According to DFT-r2SCAN, Hf2Zn2In [Cmmm] has a volume-normalized absorption cross section of a small nanosphere in water (400–700 nm) of 14 μm²/μm³ and a volume-normalized absorption cross section of a small nanosphere in water (700–1350 nm) of 4.8 μm²/μm³. At the DFT-r2SCAN level, SrNiZn2Ga [P4/mmm] shows a volume-normalized absorption cross section of a small nanosphere in water (400–700 nm) of 12 μm²/μm³ and a volume-normalized absorption cross section of a small nanosphere in water (700–1350 nm) of 5.7 μm²/μm³. At the DFT-r2SCAN level, Er3Os [Pnma] shows a volume-normalized absorption cross section of a small nanosphere in water (400–700 nm) of 14 μm²/μm³ and a volume-normalized absorption cross section of a small nanosphere in water (700–1350 nm) of 5.9 μm²/μm³. At the DFT-r2SCAN level, ZrCoRuSi2 [I-4m2] shows a volume-normalized absorption cross section of a small nanosphere in water (400–700 nm) of 16 μm²/μm³ and a volume-normalized absorption cross section of a small nanosphere in water (700–1350 nm) of 5.7 μm²/μm³. According to DFT-r2SCAN, La2Cu2Zn3 [C2/m] has a volume-normalized absorption cross section of a small nanosphere in water (400–700 nm) of 19 μm²/μm³ and a volume-normalized absorption cross section of a small nanosphere in water (700–1350 nm) of 3.9 μm²/μm³. At the DFT-r2SCAN level, CaLaAg2 [P4/mmm] shows a volume-normalized absorption cross section of a small nanosphere in water (400–700 nm) of 33 μm²/μm³ and a volume-normalized absorption cross section of a small nanosphere in water (700–1350 nm) of 8.6 μm²/μm³. According to DFT-r2SCAN, MgAuGa3 [P2_1/m] has a volume-normalized absorption cross section of a small nanosphere in water (400–700 nm) of 7.0 μm²/μm³ and a volume-normalized absorption cross section of a small nanosphere in water (700–1350 nm) of 2.3 μm²/μm³. At the DFT-r2SCAN level, α-Ti [P63/mmc] shows a volume-normalized absorption cross section of a small nanosphere in water (400–700 nm) of 12 μm²/μm³ and a volume-normalized absorption cross section of a small nanosphere in water (700–1350 nm) of 3.7 μm²/μm³.